Q: What does r2SCAN+rVV10 give for AsGeTe (Pnna, #52)?
A: The nearest neighbours (Ge–As) is 2.46 Å and the nearest neighbours (Ge–Te) is 2.57 Å.

Q: What does r2SCAN+rVV10 give for Ag2BiGeSe4 (Pmn2_1, #31)?
A: The plasma frequency is 2.30 eV, the rms Fermi velocity is 4.67 ×10⁵ m/s, the resistivity times mean free path is 49.1 ×10⁻¹⁶ Ω m², the lowest plasma frequency is 0.59 eV, the highest plasma frequency is 3.54 eV and the resistivity times mean free path along best axis is 22.4 ×10⁻¹⁶ Ω m².

Q: What does r²SCAN give for F8HgNa2Pd (P2/m, #10)?
A: The mean Bader charge (Na) is 0.92 e, the mean Bader charge (Hg) is 1.30 e, the mean Bader charge (Pd) is 1.92 e and the mean Bader charge (F) is -0.63 e.

Q: What does r²SCAN give for MgPd5 (Cmmm, #65)?
A: The width of hyperbolic range is 0.00 eV and the mean interband ε2 from 800 to 2500 nm is 48.

Task: estimate the r²SCAN result for As4NiPd2 (C2/m, #12).
Answer: states at the Fermi level 0.38 per eV per atom

Q: What does r²SCAN give for Ti6MnGa2 (P-62m)?
A: The computed band gap is 0.00 eV.

Task: estimate the r2SCAN+rVV10 result for NiS6V2 (C2/m, #12).
Answer: shear modulus 27.5 GPa, Young's modulus 69.2 GPa, Poisson ratio 0.26, density 3.81 g/cm³, hydrostatic bulk modulus 36.8 GPa and universal anisotropy index 3.8

Task: estimate the r2SCAN+U+SOC result for hole-type charge carriers in AlO4W (C2/m, #12) (remark: The holes are so heavy that they may hop rather than move in bands, which the calculation assumes).
Answer: Seebeck coefficient at 900 K (doping 1e+18 per cm³) 839 μV/K, Seebeck coefficient at 900 K (doping 1e+19 per cm³) 641 μV/K, Seebeck coefficient at 900 K (doping 1e+20 per cm³) 442 μV/K and Seebeck coefficient at 900 K (doping 1e+21 per cm³) 239 μV/K

Task: estimate the HSE06 result for a random alloy of CuIn0.625Ga0.375Se2 (I-42d).
Answer: computed band gap 0.96 eV

Q: What does PBEsol give for AlBi2GaO8 (Immm, #71)?
A: The computed band gap is 0.00 eV.

Task: estimate the r²SCAN result for AsLiRh2 (Fm-3m, #225) (spin-orbit: if heavy).
Answer: phonon-limited resistivity at 300 K along the best direction in r2SCAN, with any correction for spin-orbit coupling 16.88 μΩ cm, ratio of the highest to the lowest resistivity by direction in r2SCAN, with any correction for spin-orbit coupling 1.00, phonon-limited resistivity at 77 K by Ziman's formula in r2SCAN, with any correction for spin-orbit coupling 2.74 μΩ cm, rise of the phonon-limited resistivity with temperature at 300 K in r2SCAN, with any correction for spin-orbit coupling 0.361 % per K, Drude lifetime of the electrons at 300 K in r2SCAN, with any correction for spin-orbit coupling 18.1 fs and plasma energy in r2SCAN, with any correction for spin-orbit coupling 4.00 eV

Q: What does r²SCAN give for RbAlSiO4 (P63)?
A: The electrons per atom (filled shells, O 2p) is 5.2 and the band centre from the valence band top (filled shells, O 2p) is -2.35 eV.

Q: What does r²SCAN give for Sc2InSn (P4/mmm)?
A: The mean Bader charge (Sc) is 1.22 e, the mean Bader charge (In) is -1.06 e and the mean Bader charge (Sn) is -1.39 e.

Task: estimate the r2SCAN+SOC result for electrons in Ba2ZnF6 (I4/mmm).
Answer: Seebeck coefficient at 300 K (doping 1e+18 per cm³) -426 μV/K, Seebeck coefficient at 300 K (doping 1e+19 per cm³) -234 μV/K, Seebeck coefficient at 300 K (doping 1e+20 per cm³) -81 μV/K and Seebeck coefficient at 300 K (doping 1e+21 per cm³) -19 μV/K

Q: What does r²SCAN give for K2Se6Tc3 (C2/c, #15)?
A: The computed band gap is 1.16 eV.

Q: What does r²SCAN give for FeH6Li4 (R-3c, #167)?
A: The energy of formation is -0.40 eV/atom.

Q: What does HSE06 give for Al4Co3Cu (P4/mmm, #123)?
A: The lowest optical phonon at the zone centre (negative if imaginary) is 116.6 cm⁻¹.

Q: What does r²SCAN give for BaF6Hf (Cmme, #67)?
A: The hole Frohlich coupling is 9.93 and the mean longitudinal polar phonon is 44 meV.

Q: What does r²SCAN give for D024 TiPd3 (P63/mmc)?
A: The states at the Fermi level per eV per atom of its element (Ti 3d) is 0.56 and the states at the Fermi level per eV per atom of its element (Pd 4d) is 0.12.

Task: estimate the r2SCAN+SOC result for electrons in Sr2Sb2O7 (Imma).
Answer: Seebeck coefficient at 300 K (doping 1e+18 per cm³) -354 μV/K, Seebeck coefficient at 300 K (doping 1e+19 per cm³) -169 μV/K and Seebeck coefficient at 300 K (doping 1e+20 per cm³) -48 μV/K

Q: What does r2SCAN with HSE06 band edges give for oxygen incorporated on the fluorine sublattice (O_F) in Bi4F13K (I-4, #82) (Wyckoff 2c, x = 0, y = 0.5, z = 0.25) (remark: further charges may be stable)?
A: The zero phonon line (electron capture at charge 0) is 5.21 eV, the relaxation energy (electron capture at charge 0) is 1.56 eV, the mean phonon energy (electron capture at charge 0) is 33 meV, the lower bound on the Huang Rhys factor (electron capture at charge 0) is 46.7, the classical barrier to nonradiative capture (electron capture at charge 0) is 2.15 eV and the emission peak if radiative (electron capture at charge 0) is 3.66 eV.

Task: estimate the HSE06 result for oxygen incorporated on the fluorine sublattice (O_F) in Ca2FN (Fd-3m, #227) (remark: further charges may be stable).
Answer: transition level above valence band (0/-1) 0.62 eV and transition level below conduction band (0/-1) 2.38 eV

Q: What does r2SCAN+rVV10 with HSE06 band edges give for the interface between Rh (111) and rutile-type SiO2 (100)?
A: The electron barrier is 2.71 eV.

Q: What does r²SCAN give for IO5Rb4 (I4, #79)?
A: The energy above hull is 63 meV/atom, the cohesive energy is 3.07 eV/atom, the density is 4.47 g/cm³ and the formation energy with spin-orbit coupling is -1.221 eV/atom.